{"formula": "CaMg6Gd", "sg": "P-6m2", "xc": "PBEsol+SOC", "remark": "another spin order may be lower", "net magnetic moment [μB/formula unit]": 7.83}
{"formula": "CoPtNi2", "sg": "F222", "xc": "HISS", "remark": "doubtful: the cell isn't fully relaxed; another spin order may be lower", "net moment per formula unit [μB]": 4.24}
{"formula": "Gd2Mo2O7", "sg": "I41/a", "xc": "r²SCAN+U", "net magnetic moment [μB/formula unit]": 18.00}
{"formula": "Hf12C8Sb8Te", "sg": "R-3m", "xc": "r²SCAN", "magnetic moment [μB per formula unit]": 0.00}
{"formula": "NiAlS2", "sg": "Cmmm", "xc": "r²SCAN", "total magnetic moment per formula unit [μB]": 0.00}
{"formula": "FeScGeSe5", "sg": "P-1", "xc": "r²SCAN+rVV10", "total magnetic moment [μB per formula unit]": 0.00}
{"formula": "YWN3", "sg": "P212121", "xc": "r²SCAN", "total magnetic moment [μB/formula unit]": 0.00}
{"formula": "Ru2Co3Ni", "sg": "P3m1", "xc": "r²SCAN", "remark": "another spin order may be lower", "total magnetic moment [μB per formula unit]": 6.03}